alpha-Mo$_{2}$HfO$_{8}$, niobium replacing molybdenum by r2SCAN+rVV10 with HSE06 band edges → emission width at 300 K (electron capture at charge 0) 0.75 eV
Si(111) (Fd$\bar{3}$m)/Nb$_{2}$O$_{5}$(111) (C2/c) by r2SCAN+rVV10 with HSE06 band edges → valence offset (film less substrate) 3.15 eV